{"formula": "TlRuMgTh₂", "sg": "P2₁/m, monoclinic", "xc": "DFT-r2SCAN", "Th 6d orbital occupancy per atom": 2.8, "occupied Th 6d band center relative to the Fermi level [eV]": -2.13, "Th 5f orbital occupancy per atom": 0.5, "occupied Th 5f band center relative to the Fermi level [eV]": -1.71, "Ru 4d orbital occupancy per atom": 7.3, "occupied Ru 4d band center relative to the Fermi level [eV]": -2.53}
{"formula": "CaLaPtGe2", "sg": "C2/m", "xc": "DFT-r2SCAN", "Ge 4s orbital occupancy per atom": 1.4, "occupied Ge 4s band center relative to the Fermi level [eV]": -8.44, "Ge 4p orbital occupancy per atom": 3.2, "occupied Ge 4p band center relative to the Fermi level [eV]": -2.35}
{"formula": "C₁₅H₁₆N₂O₃S", "sg": "P1̄, triclinic", "xc": "r2SCAN+rVV10", "N 2p orbital occupancy per atom": 3.7, "centroid of the occupied N 2p PDOS (E_VBM = 0) [eV]": -5.92, "S 3p orbital occupancy per atom": 1.5, "centroid of the occupied S 3p PDOS (E_VBM = 0) [eV]": -7.77}
{"formula": "K3(SeO4)F", "sg": "I4/mcm", "xc": "DFT-r2SCAN", "K 3p orbital occupancy per atom": 6.0, "centroid of the occupied K 3p PDOS (E_VBM = 0) [eV]": -10.73, "Se 4p orbital occupancy per atom": 1.4, "centroid of the occupied Se 4p PDOS (E_VBM = 0) [eV]": -4.87, "O 2p orbital occupancy per atom": 5.0, "centroid of the occupied O 2p PDOS (E_VBM = 0) [eV]": -1.80}
{"formula": "Mo₄InS₈", "sg": "F4̄3m, cubic", "xc": "DFT-r2SCAN", "In 5s orbital occupancy per atom": 0.9, "centroid of the occupied In 5s PDOS (E_VBM = 0) [eV]": -7.37, "In 5p orbital occupancy per atom": 1.6, "Mo 4d orbital occupancy per atom": 5.1, "centroid of the occupied Mo 4d PDOS (E_VBM = 0) [eV]": -2.83, "S 3p orbital occupancy per atom": 4.4}
{"formula": "ordered Ba₀.₅Ca₀.₅As", "sg": "P6̄2m, hexagonal", "xc": "r2SCAN+rVV10", "Ba 5p orbital occupancy per atom": 6.0, "centroid of the occupied Ba 5p PDOS (E_VBM = 0) [eV]": -13.16, "As 4s orbital occupancy per atom": 1.8, "centroid of the occupied As 4s PDOS (E_VBM = 0) [eV]": -9.93, "As 4p orbital occupancy per atom": 4.5, "centroid of the occupied As 4p PDOS (E_VBM = 0) [eV]": -1.91}
{"formula": "SnAgCu", "sg": "Immm, orthorhombic", "xc": "DFT-r2SCAN", "Sn 5p orbital occupancy per atom": 2.9, "occupied Sn 5p band center relative to the Fermi level [eV]": -3.38}
{"formula": "Sc2Fe3Ga4", "sg": "Fmmm", "xc": "DFT-r2SCAN", "Sc 3d orbital occupancy per atom": 1.9, "occupied Sc 3d band center relative to the Fermi level [eV]": -1.82, "Fe 3d orbital occupancy per atom": 6.8, "occupied Fe 3d band center relative to the Fermi level [eV]": -2.39, "Ga 4s orbital occupancy per atom": 1.2, "occupied Ga 4s band center relative to the Fermi level [eV]": -6.56}
{"formula": "ScGd₃O", "sg": "Pm3̄m, cubic", "xc": "DFT-r2SCAN", "Gd 5d orbital occupancy per atom": 2.2, "occupied Gd 5d band center relative to the Fermi level [eV]": -1.35, "Gd 4f orbital occupancy per atom": 7.0, "occupied Gd 4f band center relative to the Fermi level [eV]": -5.31, "Sc 3d orbital occupancy per atom": 1.6, "occupied Sc 3d band center relative to the Fermi level [eV]": -0.74}
{"formula": "IrHg₂Br₈", "sg": "C2/m, monoclinic", "xc": "r2SCAN+rVV10", "Hg 5d orbital occupancy per atom": 10, "centroid of the occupied Hg 5d PDOS (E_VBM = 0) [eV]": -5.78, "Ir 5d orbital occupancy per atom": 7.4, "centroid of the occupied Ir 5d PDOS (E_VBM = 0) [eV]": -2.87, "Br 4p orbital occupancy per atom": 5.3, "centroid of the occupied Br 4p PDOS (E_VBM = 0) [eV]": -2.13}
{"formula": "Pt₄Mg", "sg": "I4/m, tetragonal", "xc": "DFT-r2SCAN", "Pt 5d orbital occupancy per atom": 9.1, "occupied Pt 5d band center relative to the Fermi level [eV]": -3.30}
{"formula": "Sr2Pd4In3Sn", "sg": "P-4m2", "xc": "DFT-r2SCAN", "Pd 4d orbital occupancy per atom": 9.4, "occupied Pd 4d band center relative to the Fermi level [eV]": -3.07, "In 5s orbital occupancy per atom": 1.3, "occupied In 5s band center relative to the Fermi level [eV]": -5.65, "In 5p orbital occupancy per atom": 2.2, "occupied In 5p band center relative to the Fermi level [eV]": -2.44}
{"formula": "Ti₂Sb", "sg": "Pnma, orthorhombic", "xc": "DFT-r2SCAN", "Ti 3d orbital occupancy per atom": 3.1, "occupied Ti 3d band center relative to the Fermi level [eV]": -1.30, "Sb 5s orbital occupancy per atom": 1.5, "occupied Sb 5s band center relative to the Fermi level [eV]": -10.33, "Sb 5p orbital occupancy per atom": 3.8, "occupied Sb 5p band center relative to the Fermi level [eV]": -3.72}
{"formula": "PdMoZrHf", "sg": "P4mm, tetragonal", "xc": "DFT-r2SCAN", "Hf 5d orbital occupancy per atom": 2.9, "occupied Hf 5d band center relative to the Fermi level [eV]": -2.18, "Zr 4d orbital occupancy per atom": 3.0, "occupied Zr 4d band center relative to the Fermi level [eV]": -2.04, "Mo 4d orbital occupancy per atom": 5.5, "occupied Mo 4d band center relative to the Fermi level [eV]": -1.62}
{"formula": "Tl2NiPtO6", "sg": "C2/m", "xc": "r2SCAN+U", "Pt 5d orbital occupancy per atom": 7.6, "occupied Pt 5d band center relative to the Fermi level [eV]": -3.97, "O 2p orbital occupancy per atom": 4.9, "occupied O 2p band center relative to the Fermi level [eV]": -3.61}
{"formula": "Nb₂CaTl₂O₇", "sg": "C2/m, monoclinic", "xc": "r2SCAN+rVV10", "O 2p orbital occupancy per atom": 4.9, "centroid of the occupied O 2p PDOS (E_VBM = 0) [eV]": -2.81}